Calculated properties

Compound	Symmetry	Functional	Result
HfAsSb	P4/nmm	r²SCAN	unit cell volume (6 atoms) 132.4 Å³
NaCuI₂	I-42d	r²SCAN	cell volume (16 atoms) 552.8 Å³
GdZrAu₂Ga₂	P-6m2	r²SCAN	volume of the unit cell 118.9 Å³; number of atoms in the cell 6
Hg₂CdTeSe₂	Cmc2₁	r2SCAN+rVV10	unit cell volume (Z = 4) 736.8 Å³
Ni₁₂In₂AlTe₂	I4mm	r²SCAN	conventional cell volume (Z = 2) 460.0 Å³
TlAsTe2	R-3m	SOGGA	unit cell volume (hexagonal axes) 345.4 Å³; number of formula units Z 3
Hg₁₀GeTcSe₄S₈	P1	r2SCAN+rVV10	unit-cell volume (24 atoms) 616.1 Å³
GaNbO4	P-4m2	GGA-PBEsol	conventional cell volume (6 atoms) 60.88 Å³
BaPbBr	R-3m	HSE06+D3(BJ)	volume of the conventional unit cell (hexagonal axes) 644.5 Å³; number of atoms in the cell 18
TbB₄ (terbium tetraboride)	P4/mbm	DFT-LDA	unit-cell volume 195.0 Å³; number of atoms in the cell 20; volume per atom 9.750 Å³
Sc₂PdAl₄Ge₂	I4/mmm	r²SCAN	cell volume 320.2 Å³; number of atoms in the cell 18
HfTi₃N₄	Pm-3m	r²SCAN	volume of the conventional unit cell 80.88 Å³; number of atoms in the cell 8
Cu₇Al₆	R-3m	PET-OMat-S (machine-learned potential)	unit cell volume (hexagonal axes) 531.2 Å³; number of formula units Z 3
Nb₃MoS₈	R3m	DFT-LDA	unit cell volume (hexagonal axes, 36 atoms) 636.4 Å³; volume per atom 17.68 Å³
RaSnCl₆	R-3	r²SCAN	cell volume (hexagonal axes) 652.9 Å³; number of formula units Z 3
CuReO₄ (copper(I) perrhenate)	I4₁cd	MACE-MPA-0+D3(BJ) (machine-learned potential)	conventional cell volume (96 atoms) 1454 Å³; volume per atom 15.15 Å³